DFT results

We ran r2SCAN on MgNiIn2 (Cmcm) and found that its density is 6.78 g/cm³, its energy above competing phases is 16 meV/atom, its cohesive energy is 2.97 eV/atom and its states at Fermi level is 0.34 per eV per atom.
When NbBO4 (I41/amd) is calculated with r2SCAN, the density is 5.23 g/cm³, the energy above competing phases is -53 meV/atom and the cohesive energy is 6.80 eV/atom. In experiments on it, the density is 5.27 g/cm³ (zircon type, X-ray density).
When RhAcN (P42/mmc) is calculated with r2SCAN, the density is 9.81 g/cm³, the energy above competing phases is -62 meV/atom, the cohesive energy is 5.51 eV/atom and the states at Fermi level is 0.39 per eV per atom.
We ran r2SCAN on Li2Mg4Ni9P3 (P-3m1) and found that its density is 5.51 g/cm³, its cohesive energy is 3.93 eV/atom and its states at Fermi level is 0.28 per eV per atom.
We ran r²SCAN+rVV10 on RbNa2Nb3O9 (Pmc21) and found that its density is 4.86 g/cm³, its energy above competing phases is 18 meV/atom and its cohesive energy is 6.03 eV/atom.
When lithium aluminum disulfide (Pna21) is calculated with r²SCAN+rVV10, the density is 2.07 g/cm³, the energy above competing phases is -78 meV/atom and the cohesive energy is 4.35 eV/atom.
When Ba2ZrS4 (I4/mmm) is calculated with PBE, the density is 4.16 g/cm³, the energy above competing phases is 1 meV/atom and the cohesive energy is 5.11 eV/atom.
We ran r2SCAN on ZrMnAl (Imma) and found that its density is 5.51 g/cm³, its cohesive energy is 4.59 eV/atom and its states at Fermi level is 0.68 per eV per atom.
When Li3LuBi2 (P-3m1) is calculated with r2SCAN, the density is 7.70 g/cm³, the energy above competing phases is -9 meV/atom, the cohesive energy is 3.00 eV/atom and the states at Fermi level is 0.013 per eV per atom.
When Ti5SiTe2 (I4/mcm) is calculated with r2SCAN, the density is 6.32 g/cm³, the cohesive energy is 4.75 eV/atom and the states at Fermi level is 1.00 per eV per atom.
When Li2NiH6 (Fm-3m) is calculated with r2SCAN, the density is 2.02 g/cm³, the energy above competing phases is 4 meV/atom and the cohesive energy is 2.68 eV/atom.
We ran r2SCAN on YScSi3 (Pmma) and found that its density is 3.83 g/cm³, its energy above competing phases is 67 meV/atom, its cohesive energy is 5.10 eV/atom and its states at Fermi level is 0.31 per eV per atom.
We ran r²SCAN+rVV10 on potassium tetrachlorozincate (Pnma) and found that its density is 2.47 g/cm³, its energy above competing phases is 8 meV/atom and its cohesive energy is 3.21 eV/atom.
When CrVCl4 (C2/c) is calculated with r²SCAN+U+rVV10, the density is 3.04 g/cm³.
When LuZr2Ga3 (Cmcm) is calculated with r2SCAN, the density is 7.81 g/cm³, the energy above competing phases is 22 meV/atom, the cohesive energy is 4.73 eV/atom and the states at Fermi level is 0.53 per eV per atom.
When RbBaNiO3 (P21/m) is calculated with r²SCAN+U, the density is 4.86 g/cm³ and the energy above competing phases is 34 meV/atom.
We ran r²SCAN+rVV10 on Cs4Ge3Br12 (R-3m) and found that its density is 4.43 g/cm³, its energy above competing phases is -8 meV/atom and its cohesive energy is 3.02 eV/atom.
When Pb3O2(TeO3) (Cmc21) is calculated with PBE, the density is 7.53 g/cm³, the energy above competing phases is 19 meV/atom and the cohesive energy is 4.07 eV/atom. When Pb3O2(TeO3) (cubic) is measured, the density is 6.65 g/cm³ (powder, calculated from X-ray cell).
When La6IrCu (Amm2) is calculated with r2SCAN, the density is 7.14 g/cm³, the energy above competing phases is 37 meV/atom, the cohesive energy is 4.60 eV/atom and the states at Fermi level is 1.16 per eV per atom.
We ran r2SCAN on CdSiF6 (Fm-3m) and found that its density is 3.55 g/cm³ and its cohesive energy is 4.44 eV/atom.
When Ba4AgPbP (P4/mmm) is calculated with r2SCAN, the density is 5.65 g/cm³, the energy above competing phases is 87 meV/atom, the cohesive energy is 3.20 eV/atom and the states at Fermi level is 0.26 per eV per atom.
We ran r²SCAN+rVV10 on K3Au3Bi2 (R-3m) and found that its density is 7.78 g/cm³, its energy above competing phases is -19 meV/atom and its cohesive energy is 2.82 eV/atom.
When In10Pb3Te3 (P4/mmm) is calculated with r²SCAN+rVV10, the density is 7.72 g/cm³, the cohesive energy is 2.84 eV/atom and the states at Fermi level is 0.33 per eV per atom.
When LuCu2O4 (I41/a) is calculated with r2SCAN, the density is 8.26 g/cm³, the energy above competing phases is -66 meV/atom and the cohesive energy is 5.24 eV/atom.
We ran r²SCAN+U on Mn9O8F2 (P2) and found that its density is 4.04 g/cm³ and its energy above competing phases is 92 meV/atom.
We ran PBEsol on CaAlSi (C2/m) and found that its density is 2.29 g/cm³ and its states at Fermi level is 0.07 per eV per atom.
When BaCoSe2 (C2/c) is calculated with r²SCAN+rVV10, the density is 5.49 g/cm³, the energy above competing phases is 65 meV/atom and the cohesive energy is 4.44 eV/atom.
When BaCuMnS3 (Cmcm) is calculated with r2SCAN, the density is 4.73 g/cm³, the cohesive energy is 4.26 eV/atom and the states at Fermi level is 0.459 per eV per atom.
When Zr3Sn (I4/mmm) is calculated with r2SCAN, the density is 7.28 g/cm³, the cohesive energy is 5.47 eV/atom and the states at Fermi level is 0.786 per eV per atom.
We ran r2SCAN on NaCuO2 (Cmcm) and found that its density is 3.82 g/cm³, its energy above competing phases is 9 meV/atom and its cohesive energy is 3.81 eV/atom.
We ran r²SCAN+rVV10 on MnU2N2 (I4/mmm) and found that its density is 10.10 g/cm³, its energy above competing phases is 329 meV/atom, its cohesive energy is 5.93 eV/atom and its states at Fermi level is 0.84 per eV per atom.
When Ti2MoTc (Fm-3m) is calculated with r2SCAN, the density is 7.92 g/cm³, the cohesive energy is 5.57 eV/atom and the states at Fermi level is 1.379 per eV per atom.